Simulation summary

spinel CoFe2O4; r2SCAN+U; net magnetic moment 7.0 μB/formula unit